Simulation summary

[r2SCAN with HSE06 band edges] antiperovskite Ca3BiN (space group Pm-3m), C on Bi's site: (-/0) defect level above the top of the valence band = 0.30 eV, (-/0) defect level below the bottom of the conduction band = 0.75 eV
[DD-RSH-CAM] Hg₃Se₂Cl₂ (space group I2₁3), Hᵢ: (-/+) defect level above the top of the valence band = 3.01 eV, (-/+) defect level below the bottom of the conduction band = 0.53 eV
[HSE06 hybrid DFT] Ag10Si4O13 (space group P-1), P on Si's site, site 2i at 0.07 0.97 0.25: (0/+) defect level above the top of the valence band = 1.58 eV, (0/+) defect level below the bottom of the conduction band = 0.05 eV
[r2SCAN with HSE06 band edges] BaAlNbO5 (space group C2/c), F on O's site, site 8f at 0.2 0.43 0.9 (remark: further charges may be stable): (0/+) defect level above the top of the valence band = 3.76 eV
[HSE06 hybrid DFT] YAl₇N₈ (space group Cm), N_Al, site 4b at 0.25 0.26 0.51 (remark: further charges may be stable): (0/2+) defect level above the top of the valence band = 1.15 eV, (0/2+) defect level below the bottom of the conduction band = 3.38 eV, (-/0) defect level above the top of the valence band = 2.41 eV, (-/0) defect level below the bottom of the conduction band = 2.12 eV, (2-/-) defect level above the top of the valence band = 3.90 eV, (2-/-) defect level below the bottom of the conduction band = 0.63 eV
[HSE06 hybrid DFT] Sr₂B₅O₉(OH)·H₂O (space group P1), Be_B, site 1a at 0.35 0.16 0.42: (-/0) defect level above the top of the valence band = 1.22 eV, (-/0) defect level below the bottom of the conduction band = 5.74 eV
[HSE06 hybrid DFT] Ta₂O₅ glass, Pd_Ta, mean over sites (remark: this method failed its lab check; a learned potential made the glass): (4-/3-) defect level above the top of the valence band = 4.20 eV, (4-/3-) defect level below the bottom of the conduction band = 0.69 eV, (2-/0) defect level above the top of the valence band = 1.91 eV, (2-/0) defect level below the bottom of the conduction band = 2.98 eV, (3-/-) defect level above the top of the valence band = 2.25 eV, (3-/-) defect level below the bottom of the conduction band = 2.64 eV
[r2SCAN+rVV10 with HSE06 band edges] Nb₃TeI₇ (space group P3m1), Hᵢ: (0/+) defect level above the top of the valence band = 0.59 eV, (0/+) defect level below the bottom of the conduction band = 0.58 eV